{"formula": "rocksalt potassium bromide", "sg": "Fm-3m", "xc": "r²SCAN+rVV10", "pressure dependence of the mean index of refraction d⟨n⟩/dP [10⁻³ per GPa]": 20.67, "maximum stress-optic coefficient [per TPa]": 9.5, "maximum acousto-optic figure of merit M_2 for longitudinal waves [10⁻¹⁵ s³/kg]": 8.95, "largest Brillouin scattering figure of merit n⁷p²/ρv [10⁻⁹ m² s/kg]": 129.2}
{"formula": "zinc dichloride", "sg": "Pna21", "xc": "r²SCAN+rVV10", "pressure dependence of the mean index of refraction d⟨n⟩/dP [10⁻³ per GPa]": 40.53, "maximum stress-optic coefficient [per TPa]": 14.7, "maximum acousto-optic figure of merit M_2 for longitudinal waves [10⁻¹⁵ s³/kg]": 33.66, "largest Brillouin scattering figure of merit n⁷p²/ρv [10⁻⁹ m² s/kg]": 383.3}
{"formula": "Ag3CuI3Br", "sg": "R3m", "xc": "r²SCAN+rVV10", "pressure dependence of the mean index of refraction d⟨n⟩/dP [10⁻³ per GPa]": 18.59, "maximum stress-optic coefficient [per TPa]": 146.4, "maximum acousto-optic figure of merit M_2 for longitudinal waves [10⁻¹⁵ s³/kg]": 58.77, "largest Brillouin scattering figure of merit n⁷p²/ρv [10⁻⁹ m² s/kg]": 982.7}
{"formula": "barium imide", "sg": "I4mm", "xc": "r²SCAN+rVV10", "pressure dependence of the mean index of refraction d⟨n⟩/dP [10⁻³ per GPa]": 6.30, "maximum stress-optic coefficient [per TPa]": 13.91, "maximum acousto-optic figure of merit M_2 for longitudinal waves [10⁻¹⁵ s³/kg]": 11.52, "largest Brillouin scattering figure of merit n⁷p²/ρv [10⁻⁹ m² s/kg]": 154}
{"formula": "SrCuSeF", "sg": "P4/nmm", "xc": "r²SCAN+rVV10", "pressure dependence of the mean index of refraction d⟨n⟩/dP [10⁻³ per GPa]": 2.09, "maximum stress-optic coefficient [per TPa]": 20.3, "maximum acousto-optic figure of merit M_2 for longitudinal waves [10⁻¹⁵ s³/kg]": 4.34, "largest Brillouin scattering figure of merit n⁷p²/ρv [10⁻⁹ m² s/kg]": 256.6}
{"formula": "Ba2NH", "sg": "P63/mmc", "xc": "r²SCAN+rVV10", "pressure dependence of the mean index of refraction d⟨n⟩/dP [10⁻³ per GPa]": 33.71, "maximum stress-optic coefficient [per TPa]": 47.08, "maximum acousto-optic figure of merit M_2 for longitudinal waves [10⁻¹⁵ s³/kg]": 79.9, "largest Brillouin scattering figure of merit n⁷p²/ρv [10⁻⁹ m² s/kg]": 1375.6}
{"formula": "K2PdBrF3", "sg": "Amm2", "xc": "r2SCAN", "pressure dependence of the mean index of refraction d⟨n⟩/dP [10⁻³ per GPa]": 32.30, "maximum stress-optic coefficient [per TPa]": 42.95, "maximum acousto-optic figure of merit M_2 for longitudinal waves [10⁻¹⁵ s³/kg]": 94.6}
{"formula": "potassium lanthanum fluoride", "sg": "I41/amd", "xc": "r2SCAN", "pressure dependence of the mean index of refraction d⟨n⟩/dP [10⁻³ per GPa]": 4.65, "maximum stress-optic coefficient [per TPa]": 5.19, "maximum acousto-optic figure of merit M_2 for longitudinal waves [10⁻¹⁵ s³/kg]": 1.32, "largest Brillouin scattering figure of merit n⁷p²/ρv [10⁻⁹ m² s/kg]": 42.4}